Calculated properties

- CaIn3 in Fm-3m, No. 225: MS-B86bl conventional cell volume (Z = 4) 438.7 Å³
- Fe2NiPt in Pmmm, No. 47: MACE-MPA-0 (machine-learned potential) conventional cell volume 51.48 Å³, number of formula units Z 1
- Pd7Rh in Fm-3m, No. 225: LDA conventional cell volume 449.4 Å³, number of formula units Z 4
- Hg8Cd2SeS5Te4 in Cm: GGA-PBEsol conventional cell volume 1036 Å³, number of formula units Z 2, volume per atom 25.90 Å³
- Ti2V4W3 in P-3m1, No. 164: r²SCAN conventional cell volume 133.1 Å³, number of atoms in the cell 9
- CuF6LiNa in P-31c, No. 163: r²SCAN conventional cell volume (Z = 2) 209.0 Å³
- RbPtO6I in P-31m: GGA-PBEsol conventional cell volume 312.9 Å³, number of formula units Z 2, volume per atom 17.39 Å³
- GeSi3 in P3m1, No. 156: LDA conventional cell volume 81.22 Å³, number of formula units Z 1, volume per atom 20.31 Å³
- Ge2Ni3PtSi2 in Pm, No. 6: GGA-PBE conventional cell volume (8 atoms) 110.4 Å³
- BaLa2Zn2 in Cmmm, No. 65: MS0 conventional cell volume 330.1 Å³, number of formula units Z 2
- NbNiSn in F-43m, No. 216: OFR2 conventional cell volume 210.0 Å³, number of atoms in the cell 12, volume per atom 17.50 Å³
- WMoSe4 in P-6m2: PBE+D3(BJ) conventional cell volume 118.4 Å³, number of formula units Z 1
- AlLiMoOs in F-43m, No. 216: r2SCAN+SOC conventional cell volume (Z = 4) 220.3 Å³
- F6K2LiV in Fm-3m, No. 225: r2SCAN+U conventional cell volume (40 atoms) 510.0 Å³
- SeSn6Te4 in C2, No. 5: r²SCAN conventional cell volume (Z = 2) 687.3 Å³
- In7P6Sb in R3m: GFN1-xTB (tight binding) conventional cell volume (hexagonal axes) 1155 Å³, number of atoms in the cell 42, volume per atom 27.49 Å³